Computed values

| compound | space group | case | functional | remark | result |
|---|---|---|---|---|---|
| Co₂Ga₃La | Cmcm, no. 63 | - | r²SCAN | - | La 5d electron count per atom (filled states) 2.2; centre of gravity of the occupied La 5d states with respect to the Fermi energy -2.55 eV; La 4f electron count per atom (filled states) 0.2; centre of gravity of the occupied La 4f states with respect to the Fermi energy -1.72 eV; Co 3d electron count per atom (filled states) 7.8; centre of gravity of the occupied Co 3d states with respect to the Fermi energy -2.38 eV |
| Ca2NiRhSn2 | Pmc21 | - | r²SCAN | - | ε_1 at 633 nm -3.1; ε″(633 nm) 10 |
| Ca₃CoIn₃Sn₂ | P6̄2m, no. 189 | - | r²SCAN | With all its spins parallel, the crystal lies 80 meV per spin above this order in r2SCAN, which is far less than in the model. So its spins don't follow the model, and none of these values can be relied on | ⟨μ_spin(Co)⟩ within atomic spheres 1.37 μB |
| MgNb2Ir3Sb3 | Cc | - | r2SCAN shifted to the HSE06 gap | - | long-wavelength limit of the optical refractive index n_∞ 3.92; high-frequency dielectric constant ε_∞ 15.4; index of refraction at 589 nm 5.02; long-wavelength birefringence 0.024; Δn(589 nm) 0.275; lowest photon energy with direct absorption coefficient α_dir ≥ 1 μm⁻¹ 1.76 eV |
| Ag₄Mg₃Zn | I4/mmm, no. 139 | - | r²SCAN | - | ΔE_f -0.17 eV atom⁻¹ |
| BCr₅ | Cmcm, no. 63 | - | r²SCAN | - | average volume per atom 11.7 Å3/atom |
| AgLaSe₃Sn | P2₁/m, no. 11 | at 300 K | r2SCAN+rVV10 | - | median phonon MFP for thermal transport 15 nm; median speed of heat-carrying phonons 1.5 km s⁻¹; median lifetime of heat-carrying phonons 7.2 ps |
| CCl₆Ho | P1̄, no. 2 | - | r2SCAN+rVV10 | 4f levels left out | computed band gap E_g 4.22 eV |
| C₆H₉N₃S₂ | P2₁, no. 4 | - | r2SCAN+rVV10+SOC | - | computed direct gap E_g,dir 2.247 eV |
| LaRuB4 | Pbam | - | r²SCAN | - | electric field gradient (EFG) V_zz at lanthanum nuclei 5.13 ×10²¹ V/m²; electric field gradient asymmetry η at the lanthanum nucleus 0.26; La quadrupolar coupling constant C_Q (absolute value) 25.6 MHz; La NQR frequency ν_NQR (highest line) 5.44 MHz; electric field gradient (EFG) V_zz at ruthenium nuclei 6.07 ×10²¹ V/m²; electric field gradient asymmetry η at the ruthenium nucleus 0.19 |
| As₂GaIn₅N₄ | Cm, no. 8 | neutral native Ga interstitial (Gaᵢ), 24-atom cell | r²SCAN | - | max. displacement of host atoms 0.277 angstrom |
| HfW₄Zr | F4̄3m, no. 216 | - | r²SCAN | - | density of states at the Fermi level 0.37 per eV per atom |
| Y3CoGa5 | P-62m | - | r²SCAN | - | plasma frequency 2.95 eV; v_F,rms 4.31 ×10⁵ m/s; λ × ρ_0 25.8 ×10⁻¹⁶ Ω m²; min. plasma freq. 2.84 eV; max. plasma freq. 3.01 eV; figure of merit ρλ along the optimal transport axis 25.4 ×10⁻¹⁶ Ω m² |
| Rh₆VW | P6̄m2, no. 187 | - | r²SCAN | - | ρλ figure of merit along the worst transport axis 11.4 ×10⁻¹⁶ Ω m² |
| Ag₂Au₃Ge | P2₁/m, no. 11 | - | r²SCAN | - | Ag 4d projected DOS at the Fermi level (states/eV per Ag atom) 0.046; Au 5d projected DOS at the Fermi level (states/eV per Au atom) 0.072; Ge 4s projected DOS at the Fermi level (states/eV per Ge atom) 0.062; Ge 4p projected DOS at the Fermi level (states/eV per Ge atom) 0.42 |
| Ca₃N₂ | R3̄c, no. 167 | Co substitutional on Ca (Co_{Ca}) | r2SCAN with HSE06 band edges | - | zero-phonon transition energy for hole capture by the q = 0 defect 1.05 eV; d_FC (hole capture, initial charge state 0) 0.58 eV; mean phonon energy E_ph for capture of a hole by the 0 charge state 26 meV; lower bound on the electron–phonon coupling strength (Huang–Rhys S) for hole capture at defect charge 0 22.2; classical barrier for nonradiative hole capture in charge state 0 0.10 eV; luminescence peak if a centre of charge 0 captures a hole radiatively 0.47 eV |